Calculated properties

formula & symmetry & system & method & remark & WF [eV] \\
\hline
GaCoMnNb & F-43m & (110)-oriented surface, slab thickness = 4.2 Å & DFT (r2SCAN) & doubtful & 4.5 \\